* ilmenite-type ZnTiO3, Al_Zn: HSE06 hybrid DFT (remark: further charges may be stable) luminescence band width at 300 K for capture of a hole by the defect with charge 0 0.65 eV